| Crystal | Space group | Theory | Remark | Result |
|---|---|---|---|---|
| Au7CdAg2 | #12 | N12 | - | volume of the unit cell (20 atoms) 349.9 Å³ |
| BeMnCl4 | #63 | r²SCAN+U | - | conventional cell volume (Z = 4) 516.7 Å³ |
| FeB-type zirconium monogermanide | - | DFT (PBE) | - | cell volume 152.0 Å³; number of formula units Z 4 |
| Y3Ag | #62 | DFT (r2SCAN) | - | cell volume (16 atoms) 465.6 Å³ |
| ScBN2 | #166 | DFT (r2SCAN) | - | unit-cell volume (hexagonal axes) 140.9 Å³; number of atoms in the cell 12 |
| Fe5Al3 | Cmmm | DFT-LDA | - | unit cell volume (Z = 2) 172.6 Å³; volume per atom 10.79 Å³ |
| BaSrZr2O6 | Fm-3m | DFT (r2SCAN) | - | conventional cell volume (40 atoms) 584.0 Å³ |
| nickel disilicide | #225 | RPBE | - | unit cell volume (12 atoms) 164.8 Å³ |
| beta-Ti3Au | #223 | DFT (PBEsol) | - | unit cell volume (Z = 2) 128.1 Å³ |
| ScMnGe | #62 | DFT (r2SCAN) | - | unit cell volume 208.9 Å³; number of atoms in the cell 12 |
| In2AgSn2 | #164 | r²SCAN+D3(BJ) | - | conventional cell volume 130.0 Å³; number of atoms in the cell 5 |
| C18H16O5 | P-1 | r²SCAN+rVV10 | - | unit cell volume 701.2 Å³; number of atoms in the cell 78 |
| Ti3TaAl2C2 | #156 | DFT (r2SCAN) | - | volume of the unit cell 111.6 Å³; number of atoms in the cell 8 |
| thiogallate-type cadmium aluminum selenide | - | DFT (PBEsol) | - | volume of the unit cell (Z = 2) 354.2 Å³; volume per atom 25.30 Å³ |
| LiTiO2 | #70 | r²SCAN+U | - | unit-cell volume (Z = 8) 291.8 Å³ |
| CsCl-type RhY | - | optB88-vdW | - | volume of the unit cell (2 atoms) 40.19 Å³; volume per atom 20.10 Å³ |
| ScVAl2Sb2 | #22 | DFT-LDA | - | unit cell volume 440.4 Å³; number of formula units Z 4 |
| SnRuAs2 | #160 | DFT (PBEsol) | - | unit cell volume (hexagonal axes, 12 atoms) 283.8 Å³ |
| Sn2SeTe | R-3m | PET-OMat-S (machine-learned potential) | - | unit cell volume (hexagonal axes) 362.2 Å³; number of atoms in the cell 12 |
| gadolinium niobate | #141 | DFT (r2SCAN) | - | volume of the unit cell (Z = 4) 360.7 Å³; volume per atom 15.03 Å³ |
| Al2InGa3P6 | Cm | revPBE+D3(BJ) | doubtful: the cell isn't fully relaxed | volume of the unit cell 497.0 Å³; number of formula units Z 2 |
| YNbSe4 | I41/a | MACE-MPA-0+D3(BJ) (machine-learned potential) | - | unit cell volume 595.9 Å³; number of formula units Z 4; volume per atom 24.83 Å³ |
| LuGaO3 | #148 | hybrid DFT (HSE06) | - | unit cell volume (hexagonal axes) 346.8 Å³; number of formula units Z 6 |
| WHfO4 | #47 | PET-OMAD-S (machine-learned potential) | - | unit-cell volume 141.5 Å³; number of formula units Z 2 |